{"compound": "amorphous Ga5Hf5Te90 oxide", "method": "r2SCAN with HSE06's shift", "remark": "a learned potential made the glass", "calculated Tauc gap [eV]": 3.473, "refractive index at 633 nm": 2.178}
{"compound": "wurtzite MgTe", "space_group": "P63mc", "system": "-2% uniaxial strain along [11-20]", "method": "LDA", "lowest optical phonon at the zone centre (negative if imaginary) [cm⁻¹]": 34.90, "mean electronic relative permittivity": 5.624, "long-wavelength refractive index (mean over directions)": 2.372}
{"compound": "Ba2SiSe4", "space_group": "P21/m", "system": "interstitial H, in the growth that favours it most", "method": "r2SCAN+rVV10 with HSE06 band edges", "formation energy with Fermi level in mid gap [eV]": 1.87}
{"compound": "MgYCuAsP", "space_group": "P3m1", "system": "2 + 2 superlattice", "method": "PBEsol", "remark": "doubtful: differences from other cells or methods may come from unequal k-meshes, smearings or other settings", "bulk modulus [GPa]": 81}
{"compound": "intermetallic MoNi₅Pt₆", "space_group": "Cmmm", "method": "r²SCAN", "field gradient Vzz (Mo) [×10²¹ V/m²]": 2.47, "quadrupole coupling size (Mo) [MHz]": 1.32, "highest NQR line (Mo) [MHz]": 0.385}
{"compound": "Au3Cu4In2", "space_group": "C2/m", "method": "vdW-DF3-opt2", "volume [Å³/atom]": 15.7}
{"compound": "intermetallic SrY₃Zn₄", "space_group": "P4/mmm", "method": "r²SCAN", "field gradient Vzz (Sr) [×10²¹ V/m²]": -0.20, "field gradient's asymmetry (Sr)": 0.00, "quadrupole coupling size (Sr) [MHz]": 1.45, "highest NQR line (Sr) [MHz]": 0.242, "field gradient Vzz (Zn) [×10²¹ V/m²]": 1.26, "field gradient's asymmetry (Zn)": 0.56}
{"compound": "amorphous Hf57Ta29Zr14 oxide", "method": "r2SCAN+rVV10", "remark": "a learned potential made the glass", "harmonic heat capacity (500 K) [J/(g K)]": 0.346, "harmonic heat capacity (600 K) [J/(g K)]": 0.358}
{"compound": "strontium gold antimonide (Sr₃Au₂Sb₂)", "space_group": "C2/m", "method": "r2SCAN+rVV10", "volume [Å³/atom]": 29.9}
{"compound": "GaAl₃Sb₃As", "space_group": "Pmm2", "system": "-0.75% biaxial strain in the (100) plane", "method": "PBEsol", "lowest optical phonon at the zone centre (negative if imaginary) [cm⁻¹]": 55.56}
{"compound": "strontium orthoborate", "space_group": "R-3c", "system": "mobile electrons", "method": "r2SCAN+SOC", "Seebeck coefficient at 900 K (doping 1e+18 per cm³) [μV/K]": -545, "Seebeck coefficient at 900 K (doping 1e+19 per cm³) [μV/K]": -348, "Seebeck coefficient at 900 K (doping 1e+20 per cm³) [μV/K]": -165}
{"compound": "intermetallic CrAu₄", "space_group": "C2/m", "system": "+4.5% biaxial strain in the (001) plane, other dimensions held", "method": "PBEsol", "calculated band gap [eV]": 0.00}